First-principles data

- ordered Sn₀.₅Si₀.₅O₂ in I4₁md: SCAN (remark: doubtful: the cell and its end members may not have kept one structure) mixing enthalpy with respect to P42/mnm SnO₂ and P42/mnm SiO₂ 143.6 meV/atom